Simulation summary

Task: estimate the HSE03 result for ScPt$_2$Pb [#63].
Answer: unit cell volume (Z = 4) 312.4 Å³

Task: estimate the r2SCAN result for Fe2Pd5 [C2/c].
Answer: unit cell volume (28 atoms) 402.9 Å³